DFT results

Si (111)/IrGe interface | r²SCAN | γ_int: -0.13 J/m2
orthorhombic Re3Te8Cl3 (P21212) | r2SCAN+rVV10 | shortest Te–Cl bond length: 2.41 Å | shortest Re–Te bond length: 2.66 Å | distance between nearest rhenium atoms: 2.67 Å | distance between nearest tellurium atoms: 2.77 Å
monoclinic Y7ScO12 (C2/c) | HSE | calculated electronic band gap: 5.54 eV
tetragonal HfCrIn5 (P4/mmm) | r²SCAN | bulk elastic modulus: 70 GPa
tetragonal Sr3La2Al2O7(O2)2 (I4/mmm) | r²SCAN | density ρ: 5.52 g cm⁻³ | E_compound − E_competing phases: 35 meV atom⁻¹ | atomization energy per atom: 5.88 eV per atom
monoclinic InAl3P2SbAs (Cm), under biaxial strain of +2% in the (100) plane | GGA-PBEsol | mh* (harmonic average over directions): 0.214 m_0 | strain-induced change in total energy: 8.291 meV atom⁻¹ | average in-plane stress (σxx + σyy)/2 (tensile > 0): 2.772 GPa
trigonal RbTaTeO6 (P-31c) | r²SCAN | energy above the convex hull: 87 meV atom⁻¹ | atomization energy per atom: 5.17 eV per atom | density ρ: 5.32 g cm⁻³ | SOC-corrected formation energy: -2.052 eV per atom
rhombohedral Na4TmSc3Se8 (R-3m) | r²SCAN | electron DOS mass mde: 1.6 m_0 | effective DOS Nc (T = 300 K): 5.1e+19 per cm³ | energy separation between the two lowest conduction bands: 0.00 eV | effective mass of holes: 0.63 m_0 | effective hole mass for density of states calculations: 1.4 m_0 | effective density of states for holes at room temperature: 4.2e+19 per cm³
Nd2MnReSn2 (P-4m2) | GGA-PBEsol (remark: doubtful) | volume per atom: 23.4 Å^3/atom
tetragonal C8H9F8N4NiSb (P4/nmm) | r2SCAN+rVV10 shifted to the HSE06 gap | direct-transition absorption onset at α = 1 × 10⁴ cm⁻¹: 3.86 eV | calculated optical absorption onset relative to Eg: 0.20 eV | direct-transition absorption onset at α = 10 × 10⁴ cm⁻¹: 4.72 eV | direct optical absorption coefficient α at λ = 589 nm: 0.00 per μm | photovoltaic efficiency limit of a 0.5 μm film from direct optical transitions: 0.2 %
orthorhombic AgAlSeTe (I212121) | r²SCAN (remark: without LO-TO splitting) | top zone-centre optical mode: 347 cm^-1
tetragonal Hf2ZrRu (P4/mmm) | r²SCAN | mean imaginary part of the interband dielectric function from 800 to 2500 nm: 33